Experimentally, CrO3V (phase not stated) has a Néel temperature of 163 K (approximate). We ran r2SCAN+U fit to orders, Monte Carlo on CrO3V in R-3, No. 148 (transition: Néel) and found that its Néel temperature TN from a fit to the energies of magnetic orderings is 143 K.
When BeMn8SiB10O24Te2 in P-4 (transition: Néel) is calculated with r2SCAN+U fit to orders, Monte Carlo, the Néel temperature TN from a fit to the energies of magnetic orderings is 18 K.